Calculated properties

Q: What does DFT-PBEsol give for ZnIrAs2 in R3m?
A: The cell volume V (hexagonal axes) is 254.4 Å³ and the number of atoms in the cell is 12.

Task: estimate the PET-OMat-S (machine-learned potential) result for CaZrGa₂Si₂ in Imm2.
Answer: cell volume V 229.9 Å³, number of atoms in the cell 12 and volume per atom 19.16 Å³

Task: estimate the r2SCAN+U+rVV10 result for MgV₂F₁₂ in P31c.
Answer: cell volume V (30 atoms) 358.8 Å³ and volume per atom 11.96 Å³

Task: estimate the r2SCAN+rVV10 result for Cs₂TlBiCl₆ in P2₁/c.
Answer: cell volume V 667.0 Å³, number of atoms in the cell 20 and volume per atom 33.35 Å³

Task: estimate the DFT-r2SCAN result for NbMnAs₂ in Pnma.
Answer: cell volume V (Z = 4) 266.9 Å³ and volume per atom 16.68 Å³

Q: What does PET-OMat-S (machine-learned potential) give for PbZn3S2Se2 in Cmm2?
A: The cell volume V is 395.1 Å³, the number of atoms in the cell is 16 and the volume per atom is 24.69 Å³.

Task: estimate the r2SCAN+rVV10 result for elpasolite cesium sodium lanthanum chloride.
Answer: cell volume V (Z = 4) 1289 Å³

Task: estimate the r2SCAN+rVV10 result for InSiPS₂ in P6₃/mmc.
Answer: cell volume V 199.3 Å³ and number of atoms in the cell 10

Task: estimate the optB86b-vdW result for BiSnBr in P3m1.
Answer: cell volume V (3 atoms) 116.2 Å³

Task: estimate the DFT-r2SCAN result for NiRh₃ in I4/mmm.
Answer: cell volume V 104.6 Å³ and number of formula units Z 2

Task: estimate the revTPSS result for thallium lead triiodide in Cmcm.
Answer: cell volume V (Z = 4) 834.2 Å³

Task: estimate the r2SCAN+D3(BJ) result for ZrSnS₂Te₂ in Pm.
Answer: cell volume V 168.4 Å³, number of formula units Z 1 and volume per atom 28.07 Å³